r²SCAN gives PdBi in P213 a unit cell volume (8 atoms) of 172.8 Å³.
PBE0 predicts that Tc3Ba2O8 in Cmmm has a cell volume V of 326.0 Å³ and a number of formula units Z of 2.
r²SCAN predicts that Pt2NiMo3 in Cmmm has a volume of the conventional unit cell of 173.6 Å³ and a number of formula units Z of 2.
GGA-PBEsol predicts that GaIn4P3As2 in R3m has a unit cell volume (hexagonal axes, 30 atoms) of 762.5 Å³.